Calculated properties

## Cs2Pb2(CO3)TeF2 (No. 187)
HSE06 with spin-orbit coupling results
CBM spin splitting (HSE06): 1494 meV
HSE06 band gap including spin-orbit coupling: 0.80 eV
VB-edge spin splitting Δv from HSE06: 452 meV
HSE06 lowest direct band gap minus fundamental band gap, both including spin–orbit coupling: 0.00 eV
valley splitting at the valence band maximum (HSE06): 452 meV

## ZrPtSi (No. 216)
r2SCAN results
frequency of the lowest Γ-point optical mode (negative values denote imaginary frequencies): 209.6 cm^-1

## half-Heusler TiIrSn
r2SCAN results
N(EF) including spin-orbit coupling: 1.04 per eV per atom

## NaLiGe2Br6 (C2/c)
r²SCAN+rVV10 results
n(Ge 4s) per atom summed over filled states: 1.9
occupied Ge 4s band centre relative to the VBM: -5.80 eV
n(Ge 4p) per atom summed over filled states: 1.7
n(Br 4p) per atom summed over filled states: 5.4
occupied Br 4p band centre relative to the VBM: -2.03 eV

## Pb3Pa2Se8 (No. 12)
r²SCAN+rVV10 results
me* at 23° from [101]: 2.5 m₀
electron effective mass along b: 4.7 m₀
me* at 19° from [10−1]: 47 m₀

## Ba2FePdO6 (No. 225)
r²SCAN+U results
n(Ba 5p) per atom summed over filled states: 5.9
occupied Ba 5p band centre relative to the VBM: -10.01 eV
n(Fe 3d) per atom summed over filled states: 5.7
occupied Fe 3d band centre relative to the VBM: -5.51 eV
n(Pd 4d) per atom summed over filled states: 7.8
occupied Pd 4d band centre relative to the VBM: -4.02 eV

## P-6m2 InSe(0001) on P-31m InSiTe3(0001)
r²SCAN+rVV10 with HSE06 band edges results
valence band step from InSiTe3 to InSe: -0.15 eV
conduction band step from InSiTe3 to InSe: 0.08 eV

## K3LiNiO4 (No. 15)
r²SCAN+U results
electron eff. mass (13° off the (100) normal): 2.8 m₀
electron effective mass along b: 4.5 m₀
electron m* at 13° relative to the c axis: 6.3 m₀

## Ba2RhPt (No. 38)
r2SCAN results
N(EF): 0.50 per eV per atom

## La2Pd6Zn (No. 164)
r2SCAN results
avg. Bader vol. (La): 20.2 Å³
avg. Bader vol. (Pd): 19.5 Å³
avg. Bader vol. (Zn): 13.0 Å³

## P-31m Li2ZrF6(10-10) on P3221 SiO2(01-11)
r²SCAN+rVV10 with HSE06 band edges results
valence band step from SiO2 to Li2ZrF6: -1.44 eV
conduction band step from SiO2 to Li2ZrF6: -0.324 eV

## CsCl-type ScZn, gap: HSE06, wavelength: 193, period: 100, width: 30, height: 150
Meep, on r²SCAN results
wire-grid extinction ratio (ER) at λ = 193 nm: 19.1 dB
transmission of the wire grid at 193 nm: 38 %

## Ho3CuSnS7 (P63)
r²SCAN shifted to the HSE06 gap results
remark: 4f levels left out
theoretical onset–gap separation (E_onset − E_gap): 0.24 eV
E_onset (direct absorption, α = 10/μm): 3.19 eV
589 nm absorption coefficient due to k-conserving transitions: 0.00 per μm
ideal solar cell efficiency η (thickness L = 0.5 μm, direct absorption): 7.7 %

## Cmcm Fe3Al2Si4(010) on P-4m2 InGaSb2(112) [zincblende (110)]
r²SCAN+rVV10 results
minimum distance across the interface d_min: 2.34 Å
interface dipole: -0.122 eV

## Cs3KCu2Cl6 (No. 164)
r²SCAN+rVV10 results
ΔHf: -1.7 eV atom⁻¹

## ScInGe (Cmcm)
r2SCAN results
atomic volume: 21 Å3/atom

## CaMg3GeN4 (No. 8), substitutional cobalt impurity at the magnesium site (Co_Mg), 2a position with (x, y, z) = (0.34, 0, 0.54)
r²SCAN with HSE06 band edges results
remark: further charges may be stable
zero-phonon line for hole capture in charge state 0: 1.20 eV
Franck-Condon shift dFC for capture of a hole by a center of charge 0: 0.87 eV
mean phonon energy ħω for hole capture at q = 0: 42 meV
lower-bound estimate of the Huang–Rhys parameter S for hole trapping in charge state 0: 20.7
classical barrier for nonradiative hole capture in charge state 0: 0.03 eV

## PdCu3 (No. 139)
r2SCAN results
electronic density of states near the Fermi level (within about 0.2 eV): 0.315 states/eV per atom
mean Fermi speed: 8.348 10⁵ m/s

## YBrClI (No. 2), uniaxial [010] strain of -0.5%
r²SCAN+D3(BJ) results
remark: doubtful
orientationally averaged effective hole mass (harmonic average): 3.809 m₀

## LuAlCO (No. 166), fixed ScAlCO cell
rSCAN results
theoretical Eg: 0.6 eV

## AgRhIO6 (No. 163)
r2SCAN results
Ag 4d contribution to N(EF) in states per eV per Ag atom: 0.57
Rh 4d contribution to N(EF) in states per eV per Rh atom: 1.02
I 5p contribution to N(EF) in states per eV per I atom: 0.045
O 2p contribution to N(EF) in states per eV per O atom: 0.18

## LiNbOsGe (F-43m)
r²SCAN shifted to the HSE06 gap results
589 nm absorption coefficient due to k-conserving transitions: 21 per μm
ideal solar cell efficiency η (thickness L = 0.5 μm, direct absorption): 7.2 %

## Nb3Be2 (No. 127)
r2SCAN results
plasma frequency ωp: 4.47 eV
root-mean-square Fermi velocity: 3.63 ×10⁵ m/s
resistivity–mean free path product (ρλ): 9.42 ×10⁻¹⁶ Ω m²
minimum plasma energy ħω_p: 4.01 eV
largest principal value of ωp: 5.27 eV
electrical resistivity times electron mean free path (ρ·λ) for transport along the best axis: 7.47 ×10⁻¹⁶ Ω m²

## CaRh3 (No. 12)
r2SCAN results
avg. Bader vol. (Ca): 12.7 Å³
avg. Bader vol. (Rh): 18.7 Å³